Calculated properties

rev-vdW-DF2 gives orthorhombic HgSbAs (No. 24) a volume of the unit cell of 345.4 Å³ and a number of atoms in the cell of 12.
DFT (r2SCAN) gives monoclinic Li4PdZrO6 (No. 5) a volume of the unit cell of 229.9 Å³, a number of atoms in the cell of 24 and a volume per atom of 9.580 Å³.
DFT (r2SCAN) predicts that monoclinic Mg5Al6O14 (No. 10) has a volume of the unit cell (Z = 2) of 472.5 Å³.
GFN1-xTB (tight binding) gives GeSi2N4 (Pm) a volume of the unit cell (Z = 2) of 165.4 Å³ and a volume per atom of 11.82 Å³.
optB86b-vdW gives cubic Laves phase TiCr2 a volume of the unit cell of 313.8 Å³ and a number of atoms in the cell of 24.
SG4 gives orthorhombic CrSn2 (No. 70) a volume of the unit cell (Z = 16) of 889.1 Å³ and a volume per atom of 18.52 Å³.
DFT-PBEsol gives monoclinic CrPb (No. 4) a volume of the unit cell of 163.2 Å³ and a number of atoms in the cell of 8.
DFT-PBE gives cubic ScTi3N4 (No. 221) a volume of the unit cell of 80.11 Å³ and a number of formula units Z of 1.